First-principles data

1. Cr2O5V (C2/c): DFT (r2SCAN) magnetic moment 0.00 μB per formula unit
2. AlCu2GaTe4 (I-4): r2SCAN+rVV10 magnetic moment 0.00 μB per formula unit
3. In32RhS31 (P1): DFT (r2SCAN) (remark: the magnetic order is undecided) magnetic moment 1.00 μB per formula unit
4. S4SnV (P2/m): PBE+D3(BJ) (remark: another spin order may be lower) magnetic moment 0.73 μB per formula unit
5. Al5Co3GeNi3 (Cmm2): DFT (PBEsol) (remark: another spin order may be lower) magnetic moment 1.58 μB per formula unit
6. AsCdTe3Tl (Pc): DFT (r2SCAN) magnetic moment 0.00 μB per formula unit
7. As3Au3CuNb (P-6m2): r2SCAN+rVV10 magnetic moment 0.00 μB per formula unit
8. MnRh5B2 (Immm): DFT (r2SCAN) magnetic moment 0.00 μB per formula unit
9. CdZn36Mn2PtTe40 (P1): DFT (r2SCAN) magnetic moment 0.00 μB per formula unit
10. GeMo6Os (Pm-3): DFT (r2SCAN) magnetic moment 0.00 μB per formula unit
11. CuAuF5 (P-1): DFT (r2SCAN) magnetic moment 0.00 μB per formula unit
12. Si5Tc3U2 (P4/mnc): DFT (r2SCAN) magnetic moment 0.00 μB per formula unit
13. Pm2GeBr2 (R-3m): optB86b-vdW (remark: 4f moments left out) magnetic moment 0.00 μB per formula unit
14. AgNi4Zr (F-43m): DFT (r2SCAN) (remark: the magnetic order is undecided) magnetic moment 0.00 μB per formula unit
15. Li17Th2Bi5Te5 (P3m1): r2SCAN+rVV10 magnetic moment 0.00 μB per formula unit
16. LaLiMn2O6 (R32): DFT (r2SCAN) magnetic moment 0.00 μB per formula unit